Simulation summary

- alpha-ThSi2-type lanthanum digermanide [I4$_{1}$/amd], (1 1 2) face: DFT-r2SCAN (remark: on (112), N next to La, H to Ge and La) dissociative adsorption barrier of gas-phase NH$_{3}$ (r2SCAN) 0.32 eV, activation barrier E$_{a}$ for NH$_{3}$(ads) dissociation calculated with the r2SCAN functional 1.19 eV, transition-state energy E$_{TS}$ for dissociative adsorption of NH$_{3}$ (r²SCAN) 0.319 eV, adsorption energy ΔE$_{ads}$ of NH$_{3}$ dissociated into neighboring fragments, calculated with r2SCAN -0.31 eV
- KBeInF4 [P21/m]: r2SCAN+rVV10 size of the Be NMR quadrupolar coupling C$_{Q}$ 0.275 MHz, highest zero-field quadrupole resonance frequency of the Be nuclei 0.152 MHz, electric field gradient V$_{zz}$ at In 8.25 ×10²¹ V/m², η of the EFG at In 0.30, size of the In NMR quadrupolar coupling C$_{Q}$ 154 MHz, highest zero-field quadrupole resonance frequency of the In nuclei 25.5 MHz
- rhombohedral Cd$_{2}$Al$_{3}$InO$_{8}$ [R$\bar{3}$m]: DFT-HSE06 atomic volume 11.2 A^3/atom
- rhombohedral Mg$_{2}$CrTi$_{3}$S$_{8}$ [R$\bar{3}$m]: DFT-r2SCAN single-crystal elastic constant C11 125 GPa, single-crystal elastic constant C12 59.9 GPa, single-crystal elastic constant C13 56.4 GPa, single-crystal elastic constant C33 145 GPa, single-crystal elastic constant C44 18.0 GPa, single-crystal elastic constant C14 7.4 GPa
- hexagonal Zr$_{5}$In$_{3}$Ga [P6$_{3}$/mcm]: DFT-r2SCAN formation energy per atom -0.48 eV per atom
- orthorhombic Fe$_{6}$RhPd [Cmmm]: DFT-r2SCAN imaginary part of the dielectric constant due to interband transitions at 0.5 eV 76, imaginary part of the dielectric constant due to interband transitions at 0.75 eV 57, imaginary part of the dielectric constant due to interband transitions at 1 eV 34, imaginary part of the dielectric constant due to interband transitions at 1.25 eV 29, imaginary part of the dielectric constant due to interband transitions at 1.5 eV 23, imaginary part of the dielectric constant due to interband transitions at 2 eV 19
- tetragonal La$_{2}$Pd$_{4}$AuSi$_{3}$ [P$\bar{4}$m2]: DFT-r2SCAN product of resistivity and electron mean free path along the least favourable axis 24.8 ×10⁻¹⁶ Ω m²
- trigonal ordered CdSe$_{0.5}$S$_{0.5}$ [P3m1]: r2SCAN+rVV10 magnetic moment 0.00 μ_B/atom